First-principles data

DFT-PBEsol predicts that Al4 Ir5 Mo2 Ru1 in I4/mmm, No. 139 (ε_[100] = -1.6%, uniaxial) has a lowest Γ-point phonon frequency excluding acoustic modes (imaginary reported as negative) of 100.8 cm-1.

PET-OMat-S (machine-learned potential) gives Nb4 O5 in P42/nmc, No. 137 (-2.4% biaxial strain parallel to (110)) a strain energy of 15.62 meV/atom and a mean in-plane stress σ∥ (positive = tensile) of -8.553 GPa.

r²SCAN+U predicts that Li2CaNpCl8 in P-1 has a neptunium site moment of 2.86 μB.

MACE-MPA-0 (machine-learned potential) predicts that Fe5 Pt1 V2 in C222, No. 21 (remark: doubtful: the cell and its end members may not have kept one structure) has a mixing enthalpy with respect to I4/mmm VPt3 and I4/mmm VFe3 of -5.559 meV/atom.

PET-OMat-S (machine-learned potential) predicts that Ag2In2Se3S in Pm (+2% uniaxial strain along [010], other dimensions held) has a lowest Γ-point phonon frequency excluding acoustic modes (imaginary reported as negative) of 24.10 cm-1.

DFT-HSE06 predicts that CuTi2S4 in R-3m has a calculated Eg (one spin channel) of 0.79 eV.

r²SCAN+U predicts that MgMnGe2O6 in C2/c (at 300 K) has a lattice thermal conductivity of 8.1 W/(m K), an isotopically pure κph of 8.2 W/(m K), a lattice thermal conductivity at a crystallite size of 100 nm of 5.0 W/(m K), a lattice thermal diffusivity αL of 3.0 mm²/s, a CV/V of 2.68 MJ/(m³ K) and a mode-heat-capacity-weighted average anharmonic linewidth as a percentage of frequency of 1.6.

DFT-HSE06 gives Ag1 Cs1 In2 Te4 in P3121, No. 152 a calculated energy band gap of 1.05 eV.

MACE-MPA-0 (machine-learned potential) gives Hg1 Pd2 Pt8 Zn1 in I4/mmm, No. 139 an atomic volume of 15.8 Å3/atom.

DD-RSH-CAM predicts that the Ca_Na defect in Ag1 F5 Na4 in Immm, No. 71 (site multiplicity 4, Wyckoff letter i, coordinates 0, 0, 0.2) (remark: further charges may be stable) has an E(+/0) - E_VBM of 6.52 eV and an E_CBM - E(+/0) of 1.18 eV.

DFT-r2SCAN gives F6 Rb2 Th1 in P-62m, No. 189 (temperature: 300 K) a phonon frequency at which cumulative κ_lat reaches 50% of the total of 48 cm-1 and a phonon frequency at which cumulative κ_lat reaches 90% of the total of 211 cm-1.

r²SCAN+rVV10 gives P213 CoSi(100) on Fm-3m DyH2(111) a separation work of 2.59 J/m², a minimum interfacial distance of 1.60 angstrom and a Φ(CoSi) − Φ(DyH2) of 1.63 eV.

DFT-r2SCAN gives the (0001) surface plane of Al2 C3 Cr5 in R-3m, No. 166 (terminated by Cr over C and Cr) a work function φ of 4.91 eV.

r²SCAN+rVV10 gives K3AsS3 in P213 a bulk modulus B0 of 20 GPa.

DFT-r2SCAN predicts that FeRh4Al3 in P4/mmm has an atomic volume of 13.2 Å3/atom.

r²SCAN with HSE06 band edges predicts that the C_O defect in sapphire (Al2O3) (remark: further charges may be stable) has a zero-phonon line energy E_ZPL for capture of an electron by the defect with charge 0 of 4.50 eV, a reorganisation energy λ for electron capture by a centre of charge 0 of 1.35 eV, an average vibrational quantum for electron capture by a centre of charge 0 of 78 meV, a lower-bound estimate of the Huang–Rhys parameter S for electron trapping in charge state 0 of 17.2 and an emission peak energy for radiative electron capture in charge state 0 of 3.15 eV.

r²SCAN+rVV10 predicts that La6 Sb1 Se5 in C2/m, No. 12 has an absorptive part of the interband relative permittivity at 0.5 eV of 19, an absorptive part of the interband relative permittivity at 0.75 eV of 5.7, an absorptive part of the interband relative permittivity at 1 eV of 2.9, an absorptive part of the interband relative permittivity at 1.25 eV of 1.9, an absorptive part of the interband relative permittivity at 1.5 eV of 2.0 and an absorptive part of the interband relative permittivity at 2 eV of 2.2.

DFT-HSE06 predicts that Al1 Cd1 Sb1 Se1 in Pmn21, No. 31 has a calculated energy band gap of 1.43 eV.

r²SCAN+rVV10 predicts that Na2BiInCl6 in R3 has an atomic volume of 28.1 Å3/atom.

r²SCAN+U+rVV10 gives Br6 Fe1 U1 in C2/m, No. 12 a calculated energy band gap of 1.00 eV.

r²SCAN+rVV10 gives S1 Sn1 Te1 in P63mc, No. 186 (ε_[1-100] = +2%, uniaxial) a DOS within ~0.2 eV of EF of 0.183 states/eV per atom.

DFT-r2SCAN predicts that KPuTiO6 in P-31c has a valence-band separation Ev1 − Ev2 within the VBM spin channel of 0.00 eV.

MS-B86bl gives Ag2Li2TiS4 in Cm (remark: doubtful: it includes the strain energy of another functional's geometry) a heat of formation of -0.87 eV/atom.

r²SCAN+U predicts that MgMnTeO6 in P312 has a stiffness matrix element C11 of 322 GPa, a stiffness matrix element C12 of 117 GPa, a stiffness matrix element C13 of 63.5 GPa, a stiffness matrix element C33 of 169 GPa, a stiffness matrix element C44 of 58.4 GPa and a stiffness matrix element C15 of 7.4 GPa.

DFT-r2SCAN predicts that Al1 In4 Sr2 Zn3 in P-4m2, No. 115 has a heat of formation of -0.37 eV/atom.

r²SCAN+rVV10 predicts that Ge1 Mg1 S3 in P21/c, No. 14 has a stiffness matrix element C44 of 16.0 GPa, a stiffness matrix element C55 of 11.5 GPa, a stiffness matrix element C66 of 12.4 GPa, a stiffness matrix element C15 of -1.4 GPa, a stiffness matrix element C25 of -1.9 GPa and a stiffness matrix element C35 of -9.2 GPa.

r²SCAN+DMFT at 600 K with a fixed double counting predicts that Pd9Pb in P4/mmm (double counting: fixed, bands: r2scan, kelvin: 600) has a magnetic-ion PDOS normalized to the total DOS at the poorer DMFT gap edge (0 when the gap is absent or determined by a wide band) of 0.00 %.

r²SCAN + spin-orbit coupling gives Br4 Nb1 in C2/m, No. 12 (remark: The undoped crystal's own electrons and holes change the coefficient by 10 μV/K or more up to 10¹⁸ per cm³ at 600 K and up to 10¹⁹ at 900 K, and the second set's often at heavier doping and lower temperature too. Those values, of which some even have their sign reversed, hang on the gap, and on giving electrons and holes the same relaxation time. r2SCAN usually makes a gap too narrow. HSE06 gives these bands a gap of 1.75 eV; The holes are so heavy that they may hop rather than move in bands, which the calculation assumes) an intrinsic thermopower at 600 K of -767 μV/K and an intrinsic thermopower at 900 K of -531 μV/K.

r²SCAN+rVV10 with HSE06 band edges gives TaMoN (001) (P4/nmm) deposited on BN (0001) (P63/mmc) (remark: this method failed a lab check: a barrier's change between two metals on one substrate) an electron Schottky barrier of 1.07 eV and a hole Schottky barrier of 4.45 eV.

DFT-r2SCAN gives Al4 Co1 Pt2 in R-3m, No. 166 (-1.2% biaxial strain parallel to (0001)) (remark: without LO-TO splitting) a highest optical phonon frequency at Γ of 358 cm-1.

DFT-HSE06 predicts that As1 Gd1 Te1 in Pnma, No. 62 has a calculated minimum direct energy gap of 0.56 eV and a calculated SOC-corrected band gap of 0.48 eV.

DFT-r2SCAN predicts that Al3 Cr1 Ge2 Hf3 in P-62m, No. 189 has a resistivity–mean free path product along the worst axis of 26.2 ×10⁻¹⁶ Ω m².